ZrK4Se4 (P42/nmc) was studied in r2SCAN+rVV10, where its area fraction of {001} facets in the Wulff shape equals 1.5 %.